formula, space group, case, expt., functional, remark, result
Ga8Sn2O15, C2/c, -, -, r2SCAN meta-GGA, -, volume 10.5 Å³ per atom
V2PtGa, P4/mmm, -, -, r2SCAN meta-GGA, -, largest sphere-integrated spin magnetic moment 1.49 μB; average spin splitting within 1 eV below the valence band maximum 0.189 eV; mean spin-splitting energy over the first 1 eV of the unoccupied bands 0.23 eV; largest transport spin polarization 6 %; total energy of the lowest non-AM ordering minus that of the lowest AM ordering 3.8 meV per magnetic atom
TaIr5, Cmmm, -, -, DFT (PBEsol), -, bulk modulus 359 GPa
Ti4Ni5Cu, P4/mmm, -, -, r2SCAN meta-GGA, -, electric field gradient V_zz at Cu 4.88 ×10²¹ V/m²; quadrupole asymmetry parameter for copper 0.00; modulus of the copper nuclear quadrupole coupling e²Qq/h 26.0 MHz; highest NQR transition frequency for Cu 13.0 MHz
YCoW2O8, P2, -, -, r2SCAN+U, -, mass per unit volume 7.48 g/cm³
hexagonal Ti(0001) on a c-BN(110) substrate, -, -, -, r2SCAN+rVV10, this method failed a lab check: work of separation, work of separation 3.85 J m⁻²
bixbyite diindium trioxide, Ia-3, defect pair of a H interstitial and an O vacancy defect (H_{i}–Vac_{O}), -, PBE0, -, binding energy for Vac_{O}^{+2} + H_{i}^{+1} → (Vac_{O}–H_{i})^{+3} (positive means attraction) -0.54 eV
iridium(IV) fluoride, Fdd2, at 7.5 GPa, -, DFT (PBEsol), -, net magnetization 0.20 μB/atom
TiNb4Mo3, Pmmm, -, -, revTPSS, -, mass per unit volume 8.86 g/cm³; total DOS at the Fermi energy 1.01 per eV per atom
Pr2Pd3Ge5, Ibam, -, -, r2SCAN meta-GGA, -, real permittivity ε′ at 633 nm -1.4; ε″(633 nm) 19
Ti4Mo2C3Sb3, C2/c, -, -, r2SCAN meta-GGA, -, DOS at the Fermi level 0.45 per eV per atom
dhcp praseodymium, P63/mmc, -, "longitudinal speed of sound = 2.66 km/s (298 K), transverse speed of sound = 1410 m/s, Debye temperature = 152 K (calorimetric, limit T to 0 K)", r2SCAN meta-GGA, "metallic, and in good metals electrons carry most of the heat", Pugh's ratio B/G 1.97; v_l 2.88 km s⁻¹; S-wave velocity V_S 1.58 km s⁻¹; mean sound velocity v_m 1.76 km s⁻¹; Debye temperature T_D 158 K; amorphous limit of the lattice thermal conductivity 0.30 W/(m K)
La3PdGa5O14, P321, hole transport, -, HSE06+SOC, "The holes are so heavy that they may hop rather than move in bands, which the calculation assumes", "S (900 K, doping 1e+18 cm⁻³) 829 uV/K; S (900 K, doping 1e+19 cm⁻³) 630 uV/K; S (900 K, doping 1e+20 cm⁻³) 432 uV/K; S (900 K, doping 1e+21 cm⁻³) 234 uV/K"
SrAl2Se4, Cccm, -, -, r2SCAN+rVV10, -, volume 26.5 Å³ per atom
GaBF4, Pnma, hole transport, -, HSE06+SOC, "The holes are so heavy that they may hop rather than move in bands, which the calculation assumes", "S (600 K, doping 1e+18 cm⁻³) 844 uV/K; S (600 K, doping 1e+19 cm⁻³) 646 uV/K; S (600 K, doping 1e+20 cm⁻³) 447 uV/K; S (600 K, doping 1e+21 cm⁻³) 250 uV/K"
TiNb2Mo3, Cmm2, -, -, vdW-DF2, -, volume 17.6 Å³ per atom
Ba3Nb2VO9, P-3m1, -, -, r2SCAN+U, -, energy above the ground-state hull 0.0 meV atom⁻¹; mass per unit volume 6.42 g/cm³
luzonite-type InGa3N4, -, -, -, DFT-LDA, -, GaN–InN mixing energy (F-43m endmembers as reference) 31.17 meV atom⁻¹
HfCl3Br, Pmn21, -, -, r2SCAN+D3(BJ), -, mass per unit volume 3.653 g/cm³; average nearest-neighbor distance ⟨d_NN⟩ 2.330 Å; lattice parameter a 7.763 Å; lattice constant b 6.797 Å; lattice parameter c 6.284 Å; mean distance d_avg of the 4 nearest atoms from the Hf site 2.338 Å
CsCuO, Cmcm, -, -, r2SCAN+rVV10 and r2SCAN, -, electron–LO-phonon coupling constant α_e 3.38; electron polaron binding energy E_p 59 meV; polaron mass for electrons 1.4 m_0; hole–LO-phonon Fröhlich coupling α_h 4.78; polaron binding energy E_p (holes) 90 meV; average energy of the polar longitudinal-optic modes 16 meV
AgGaTe2, I-42d, -, -, an optimally tuned hybrid (PBE-based), -, tuned percentage of short-range HF exchange 30.2 %; mean-square spread of the Wannier orbital chosen for optimal tuning 3.19 Å²
In(SeO3)(OH), P-1, -, -, r2SCAN meta-GGA, -, average Bader volume of In 11.7 Å3; average Bader volume of H 2.0 Å3; average Bader volume of Se 17.5 Å3; average Bader volume of O 15.0 Å3
BTON, P4/mmm, -, -, r2SCAN+SOC, "The undoped crystal's own electrons and holes change the coefficient by 10 μV/K or more up to 10¹⁹ per cm³ at 900 K, and the second set's often at heavier doping and lower temperature too. Those values hang on the gap, and on giving electrons and holes the same relaxation time. r2SCAN usually makes a gap too narrow. HSE06 gives these bands a gap of 1.43 eV", "a-axis electrical conductivity per relaxation time σ/τ of the undoped material at room temperature 4e-06 ×10¹⁸ per Ω m s; a-axis electrical conductivity per relaxation time σ/τ of the undoped material at 600 K 0.0065 ×10¹⁸ per Ω m s; a-axis electrical conductivity per relaxation time σ/τ of the undoped material at 900 K 0.12 ×10¹⁸ per Ω m s; conductivity-to-relaxation-time ratio (undoped, c direction, 300 K) 7.4e-06 ×10¹⁸ per Ω m s; conductivity-to-relaxation-time ratio (undoped, c direction, 600 K) 0.012 ×10¹⁸ per Ω m s; conductivity-to-relaxation-time ratio (undoped, c direction, 900 K) 0.22 ×10¹⁸ per Ω m s"
HfTiSi2As2, P4mm, -, -, r2SCAN meta-GGA, -, hafnium 5d density of states at the Fermi energy per eV per hafnium atom 0.42; titanium 3d density of states at the Fermi energy per eV per titanium atom 0.56; silicon 3p density of states at the Fermi energy per eV per silicon atom 0.15; arsenic 4s density of states at the Fermi energy per eV per arsenic atom 0.011; arsenic 4p density of states at the Fermi energy per eV per arsenic atom 0.24